Simulation summary

[r2SCAN+rVV10] Cs2C7N10 (space group P1): conventional cell volume = 278.0 Å³, number of formula units Z = 1
[HSE06 hybrid DFT] Li2TlBiBr6 (space group R-3): unit cell volume (hexagonal axes) = 1031 Å³, number of atoms in the cell = 30, volume per atom = 34.35 Å³
[HSE06+D3] P₂TeO₈ (space group C2/m, #12): unit cell volume = 332.1 Å³, number of formula units Z = 2
[MACE-MPA-0 (machine-learned potential)] Ba2MnFeO6 (space group P4/mmm): unit-cell volume (Z = 1) = 130.3 Å³, volume per atom = 13.03 Å³